1. trigonal MgCl2 (0001)/orthorhombic CuSbS2 (001): r2SCAN+rVV10 with HSE06 band edges Ev(MgCl2) - Ev(CuSbS2) -3.23 eV, Ec(MgCl2) - Ec(CuSbS2) 2.13 eV
2. orthorhombic FeP2 (010)/thortveitite-type In2Si2O7 (110): r2SCAN+rVV10 with HSE06 band edges Ev(FeP2) - Ev(In2Si2O7) 2.74 eV, Ec(FeP2) - Ec(In2Si2O7) -0.427 eV
3. I-42d ZnSnAs2(110) on I-42d AgAlSe2(101): r2SCAN+rVV10 with HSE06 band edges Ev(ZnSnAs2) - Ev(AgAlSe2) 1.22 eV, Ec(ZnSnAs2) - Ec(AgAlSe2) -0.44 eV
4. cubic ZrO2 (110)/cubic KBr (100): r2SCAN+rVV10 with HSE06 band edges Ev(ZrO2) - Ev(KBr) -0.272 eV, Ec(ZrO2) - Ec(KBr) -0.793 eV
5. pyrochlore Gd2Ti2O7 (110)/1:2 ordered perovskite Ba3MgNb2O9 (11-20): r2SCAN+rVV10 with HSE06 band edges (remark: 4f levels left out) Ev(Gd2Ti2O7) - Ev(Ba3MgNb2O9) 0.03 eV, Ec(Gd2Ti2O7) - Ec(Ba3MgNb2O9) 0.27 eV
6. tetragonal Si3Ge (112) [diamond structure (110)]/cubic ZnS (110): r2SCAN+rVV10 with dielectric-dependent hybrid r2SCAN band edges (remark: not checked against measurements) Ev(Si3Ge) - Ev(ZnS) 2.33 eV, Ec(Si3Ge) - Ec(ZnS) -0.83 eV
7. Pnma CsPbBr3(010) on Fd-3m Si(110), fit 2: r2SCAN+rVV10 with HSE06 band edges Ev(CsPbBr3) - Ev(Si) 0.293 eV, Ec(CsPbBr3) - Ec(Si) 0.844 eV
8. half-Heusler TaRuSb (110)/orthorhombic PtO2 (010): r2SCAN+rVV10 with HSE06 band edges Ev(TaRuSb) - Ev(PtO2) 0.93 eV, Ec(TaRuSb) - Ec(PtO2) 0.06 eV
9. F-43m SiGe(110) on P-4m2 AlGaAs2(112) [zincblende (110)], fit 2: r2SCAN+rVV10 with HSE06 band edges (remark: not checked against measurements) Ev(SiGe) - Ev(AlGaAs2) 0.57 eV, Ec(SiGe) - Ec(AlGaAs2) -0.17 eV
10. tetragonal MgF2 (110)/tetragonal PdS (101): r2SCAN+rVV10 with HSE06 band edges Ev(MgF2) - Ev(PdS) -4.36 eV, Ec(MgF2) - Ec(PdS) 4.39 eV
11. cubic NaCl (100)/rhombohedral RbYS2 (10-11): r2SCAN+rVV10 with HSE06 band edges Ev(NaCl) - Ev(RbYS2) -2.22 eV, Ec(NaCl) - Ec(RbYS2) 1.24 eV
12. tetragonal Ga2AsP (001) [zincblende (100)]/cubic ZnS (100), coincidence cell 2: r2SCAN+rVV10 (remark: not checked against measurements) Ev(Ga2AsP) - Ev(ZnS) 0.87 eV, Ec(Ga2AsP) - Ec(ZnS) -0.45 eV